{"compound": "tetragonal CsPd₅BiS₂", "space_group": "P4/mmm, No. 123", "method": "GGA-PBEsol", "enthalpy of formation [eV atom⁻¹]": -0.50}